MoReB (Fmmm), dilute Cu solute
functional: r2SCAN
Cu solution enthalpy: 1.10 eV
enthalpy of solution of Cu at saturation: 1.10 eV
volume change per Cu solute atom: -3.0 Å^3
enthalpy of solution at saturation relative to that from the pure element: 0.00 eV

HfTa₂C₃ (C2/m), dilute limit of Cu doping
functional: r2SCAN
Cu solution enthalpy: 2.94 eV
enthalpy of solution of Cu at saturation: 2.94 eV
volume change per Cu solute atom: 8.7 Å^3
enthalpy of solution at saturation relative to that from the pure element: 0.00 eV

ScCoC₂ (Amm2), dilute limit of Cu doping
functional: r2SCAN
Cu solution enthalpy: 0.77 eV
enthalpy of solution of Cu at saturation: 0.77 eV
volume change per Cu solute atom: 2.4 Å^3
enthalpy of solution at saturation relative to that from the pure element: 0.00 eV